First-principles data

When the Al<sub>x</sub>Ga<sub>1−x</sub>As (x = 0.0625)/In<sub>0.5</sub>Al<sub>0.125</sub>Ga<sub>0.375</sub>P heterojunction grown on GaAs(001) is calculated with HSE06+SOC, the conduction band step from the first layer to the second layer is 0.199 eV, the valence band step from the second layer to the first layer is 0.505 eV, the calculated E<sub>g</sub>(first layer) is 1.373 eV and the calculated E<sub>g</sub>(second layer) is 2.077 eV.
When the β-(Al<sub>x</sub>Ga<sub>1−x</sub>)<sub>2</sub>O<sub>3</sub> (x = 0.75)/β-(Al<sub>x</sub>Ga<sub>1−x</sub>)<sub>2</sub>O<sub>3</sub> (x = 0.125) heterojunction grown on β-Al<sub>0.25</sub>Ga<sub>1.75</sub>O<sub>3</sub>(010) is calculated with a dielectric-dependent hybrid+SOC, the conduction band step from the first layer to the second layer is -1.218 eV, the calculated E<sub>g</sub>(first layer) is 6.705 eV and the calculated E<sub>g</sub>(second layer) is 5.310 eV.